Simulation summary

crystal  symmetry  functional  result
Li2RuZn3  P-3m1  r²SCAN  volume of the unit cell 81.06 Å³; number of formula units Z 1
Ba2SeS  P4/mmm  MACE-MPA-0 (machine-learned potential)  unit-cell volume 141.9 Å³; number of formula units Z 1
FeRh5In4  P4/mmm  r²SCAN  conventional cell volume (Z = 1) 158.4 Å³; volume per atom 15.84 Å³
Hf2As2O12S  Cc  r²SCAN  unit cell volume (Z = 4) 1105 Å³
KGeO6I  P312  r²SCAN  conventional cell volume 132.4 Å³; number of atoms in the cell 9
Ge2SSe  R-3m  PBE  cell volume V (hexagonal axes) 257.7 Å³; number of formula units Z 3
CaSCl  C2/m  r2SCAN+D3(BJ)  volume of the unit cell 278.4 Å³; number of formula units Z 4
antimony telluride  R-3m  SevenNet-0+D3(BJ) (machine-learned potential)  cell volume V (hexagonal axes, 15 atoms) 470.2 Å³
SrTa2Sb2O11  Cm  r²SCAN  conventional cell volume 495.4 Å³; number of atoms in the cell 32
batisite (Ti2BaNa2Si4O14)  Ima2  r²SCAN  conventional cell volume 1174 Å³; number of atoms in the cell 92
Nb4LaO6  P4/mmm  r²SCAN  unit-cell volume 139.8 Å³; number of atoms in the cell 11
Hf5Al4  P63/mcm  r2SCAN+SOC  unit-cell volume (Z = 2) 343.0 Å³
AuCs2Br  Fm-3m  r2SCAN+rVV10  volume of the unit cell 608.5 Å³; number of formula units Z 4; volume per atom 38.03 Å³
TiSn(BO3)2  R-3  r²SCAN  volume of the conventional unit cell (hexagonal axes, Z = 3) 333.9 Å³
InAgCs2Br3Cl3  Fmm2  PET-OMat-S+D3(BJ) (machine-learned potential)  unit cell volume 1254 Å³; number of atoms in the cell 40
BaLaBr5  P21/m  r2SCAN+rVV10  volume of the unit cell 499.8 Å³; number of atoms in the cell 14
GeTa3C3Sn  Amm2  HISS  cell volume V (16 atoms) 264.9 Å³
Ag4TeO5  C2/c  r²SCAN  conventional cell volume 1096 Å³; number of formula units Z 8; volume per atom 13.70 Å³
SnRbAs  P63mc  r²SCAN  unit cell volume (6 atoms) 202.4 Å³
TaZn2Y2N5  P1  r²SCAN  cell volume V (60 atoms) 801.0 Å³
La6PS5  C2/m  PET-OMat-S (machine-learned potential)  volume of the unit cell 619.1 Å³; number of atoms in the cell 24
GdYFe2O6  Pmc21  PBE+U  unit cell volume (20 atoms) 234.0 Å³
DyIBr  P21/m  r2SCAN+D3(BJ)  unit cell volume (Z = 2) 217.8 Å³
MgSnO2  P4mm  rev-vdW-DF2  unit-cell volume (4 atoms) 71.82 Å³
TiSc2Na2KSe6  P31m  r²SCAN  conventional cell volume 843.1 Å³; number of formula units Z 3
Ta2CoGe2  C2/m  r²SCAN  unit cell volume 297.6 Å³; number of atoms in the cell 20
In2SiO5  C2/m  r²SCAN  volume of the conventional unit cell (Z = 4) 460.5 Å³
Ag2AuHf  I4/mmm  optB88-vdW  unit-cell volume 145.7 Å³; number of atoms in the cell 8
LaLuO3  R-3  MACE-MPA-0 (machine-learned potential)  volume of the unit cell (hexagonal axes, 30 atoms) 466.2 Å³; volume per atom 15.54 Å³
NiSr2Ge  R3m  r2SCAN+rVV10  cell volume V (hexagonal axes, 12 atoms) 372.8 Å³
luzonite AlGa3As4  P-43m  r²SCAN  cell volume V 182.2 Å³; number of atoms in the cell 8; volume per atom 22.77 Å³
Co2W  Fd-3m  HSE06  cell volume V 300.9 Å³; number of atoms in the cell 24